Computed values

Crystal & Space group & Case & Method & Remark & Result \\
\hline
C17H10N5O8Te4 & P-1, no. 2 & - & rMS-RPBEl & - & harmonic mean of the directional hole effective masses 1.009 m_e \\
SnGeO3 & P21/c & sheet, 1 layer & r2SCAN+rVV10 & - & harmonic mean of the directional hole effective masses 0.979 m_e \\
Pb5 S1 Se3 Te1 & R3m, no. 160 & - & r2SCAN & doubtful & harmonic mean of the directional hole effective masses 0.145 m_e \\
As2 Ba1 Ca1 Cd1 & Cmc2_1, no. 36 & - & mBEEF & - & harmonic mean of the directional hole effective masses 0.380 m_e \\
Ba4 Sr1 Te5 & R-3m, no. 166 & - & r2SCAN & - & harmonic mean of the directional hole effective masses 0.423 m_e \\
Br1 Cl5 Ge2 Sr1 & Cm, no. 8 & - & SCAN+rVV10 & - & harmonic mean of the directional hole effective masses 1.461 m_e \\
Ag1 Br1 I2 K2 & Immm, no. 71 & - & TASK & - & harmonic mean of the directional hole effective masses 1.173 m_e \\
As1 B1 Si2 & I-42d, no. 122 & - & r2SCAN & doubtful: the gap is so narrow that the bands may be inverted & harmonic mean of the directional hole effective masses 0.254 m_e \\
C2H4N2Te2 & P2_1/c, no. 14 & - & rVV10 & doubtful & harmonic mean of the directional hole effective masses 0.933 m_e \\
carbon dioxide (CO2) & Pa-3, no. 205 & at 4 GPa & LDA & doubtful & harmonic mean of the directional hole effective masses 2.826 m_e \\
S1 Se2 Te1 Zn4 & R3m, no. 160 & - & r2SCAN & - & harmonic mean of the directional hole effective masses 0.301 m_e \\
Hg2 Mg1 S4 Zn1 & R3m, no. 160 & - & r2SCAN & - & harmonic mean of the directional hole effective masses 0.314 m_e \\
Al1 Ga1 Se5 & I-4, no. 82 & - & vdW-DF-C09 & - & harmonic mean of the directional hole effective masses 0.519 m_e; polycrystalline shear modulus in the Voigt-Reuss-Hill approximation 24.43 GPa; Hill Young's modulus E_H 58.05 GPa; elastic stiffness c11 64.70 GPa; elastic stiffness c12 1.92 GPa \\
Ag2 Br6 Te1 & R-3, no. 148 & - & TM & doubtful & harmonic mean of the directional hole effective masses 1.201 m_e \\
Li2 Rb2 S1 Te3 Zn2 & C2, no. 5 & - & PBEsol & doubtful: it relaxed to a cell whose proportions differ from the given one's by over 8% & harmonic mean of the directional hole effective masses 0.691 m_e; ΔH_mix relative to RbLiZnTe2 (I-4m2) and RbLiZnS2 (I-4m2) 18.87 meV atom⁻¹ \\
CI2Se4 & Pna21 & at 4 GPa & LDA & - & harmonic mean of the directional hole effective masses 1.650 m_e \\
Ag1 As1 O3 & C2/m, no. 12 & - & TASK & doubtful & harmonic mean of the directional hole effective masses 1.108 m_e \\
La1 O6 Pb2 Ta1 & R-3, no. 148 & - & SOGGA & doubtful & harmonic mean of the directional hole effective masses 0.705 m_e \\
Ca2TeF2 & P-3m1 & -1.5% biaxial strain in the (11-20) plane & r2SCAN+SOC & doubtful & harmonic mean of the directional hole effective masses 0.592 m_e \\
As2 Ba1 Sr2 & P-3m1, no. 164 & - & PBEsol & doubtful: two programs disagree under PBEsol & harmonic mean of the directional hole effective masses 0.574 m_e; elastic stiffness c33 28.38 GPa \\
Au1 I4 K5 & I4/mmm, no. 139 & - & r2SCAN & - & harmonic mean of the directional hole effective masses 7.903 m_e \\
O12 Sc6 W1 & R-3, no. 148 & +2.4% biaxial strain in the (0001) plane & r2SCAN & doubtful & harmonic mean of the directional hole effective masses 1.064 m_e \\
Cl6 Cs2 S1 & Fm-3m, no. 225 & - & r2SCAN & - & harmonic mean of the directional hole effective masses 2.634 m_e \\
Al2 As2 In1 Sb1 & Cm, no. 8 & - & MN15-L & - & harmonic mean of the directional hole effective masses 0.230 m_e \\